barium calcium yttrium telluride Ba2CaYTe4 (P2/m, no. 10) | r2SCAN+rVV10 | nearest neighbours (Y–Te) 3.13 Å | nearest neighbours (Ca–Te) 3.18 Å | nearest neighbours (Ba–Te) 3.42 Å
LaSc5Ag4 intermetallic (P4/mmm, no. 123) | DFT (r2SCAN) | volume 22 Å³ per atom